MoCs$_{2}$Cl$_{4}$ [P4/mmm] was studied in HSEsol, where its magnetic moment equals 0.00 μB per formula unit.

Within HSE06, Ga$_{2}$Si$_{2}$O$_{5}$ [Fm$\bar{3}$m] is found to have a magnetic moment of 0.00 μB per formula unit.

VMoS$_{2}$Se$_{2}$ [P$\bar{6}$m2] was studied in LDA, where its magnetic moment equals 0.00 μB per formula unit.

Within HSE06+D3, Bi$_{2}$LaTe$_{2}$I$_{5}$ [C2/m] is found to have a magnetic moment of 0.00 μB per formula unit.

Within r2SCAN, AlTa$_{4}$TiGe$_{2}$ [I4/mcm] is found to have a magnetic moment of 0.00 μB per formula unit.

MnMgSi [P4/nmm] was studied in LDA (remark: not the ground state), where its magnetic moment equals 1.69 μB per formula unit.

Within r2SCAN+U+rVV10, V$_{3}$Hg$_{2}$Br$_{8}$ [C2/m] is found to have a magnetic moment of 7.00 μB per formula unit.

Within r2SCAN, Mg2ScOsO6 [R3] is found to have a magnetic moment of 0.00 μB per formula unit.